DFT results

formula; symmetry; functional; energy spacing of the two uppermost valence bands [eV]
Ba2ZnN2; I4/mmm, No. 139; r2SCAN; 0.00
AgInAs2O7; C2/c, No. 15; r2SCAN; 0.00
RaAcAgS3; C2/m, No. 12; r2SCAN+rVV10; 0.15
C10H16Cl6; C2/c, No. 15; r2SCAN+rVV10; 0.00
Ag2MgSnS4; I-4; r2SCAN; 0.13
Ag6Ge2O7; P21, No. 4; r2SCAN; 0.00
α-N; Pa-3, No. 205; r2SCAN+rVV10; 0.00
LiAcZr2N4; Cmcm, No. 63; r2SCAN; 0.03
K2AgInF6; R-3, No. 148; r2SCAN; 0.00
Cs4Cu6S5; P31m; r2SCAN+rVV10; 0.00
LiSrBS3; Pnma, No. 62; r2SCAN; 0.00
CaCd3O4; Cmmm, No. 65; r2SCAN; 0.05
Li2CeHgSe4; P2/m; r2SCAN; 0.56
In3GaO6; R-3, No. 148; r2SCAN; 0.00
NaYTe4O10; P42/nbc, No. 133; r2SCAN; 0.00
Ba5Cd2Sb4O2; C2/m, No. 12; r2SCAN+rVV10; 0.45